- Ir2HgGa (No. 225): DFT (r2SCAN) refractive index at 193 nm 2.505, extinction coefficient at 193 nm 2.498